First-principles data

DFT (r2SCAN) run on monoclinic Sr₂CdRhO₆ in P2₁/c, monoclinic finished: volume = 13.4 Å3/atom
DFT (PBEsol) run on hexagonal TiCuIn in P6₃/mmc, hexagonal finished: volume = 16.2 Å3/atom
vdW-DF-C09 run on tetragonal Sr₄Bi₂O in I4/mmm, tetragonal finished: volume = 30.3 Å3/atom
DFT (r2SCAN) run on rhombohedral Ba₇Ti₂Nb₄O₂₁ in R-3m, rhombohedral finished: volume = 14.0 Å3/atom
DFT (r2SCAN) run on monoclinic Pt₄Si₃Ge in Pm, monoclinic, uniaxially strained by -1% along [001] finished: volume = 15.4 Å3/atom
DFT (r2SCAN) run on monoclinic NbP₂ in C2/m, monoclinic, -2% isotropic strain within the (010) plane finished: volume = 15.7 Å3/atom
DFT (r2SCAN) run on orthorhombic Ti₆Rh₅Ge in Immm, orthorhombic finished: volume = 14.8 Å3/atom
SevenNet-0 (machine-learned potential) run on HfNb2Ir9 in P-3m1 finished: volume = 15.3 Å3/atom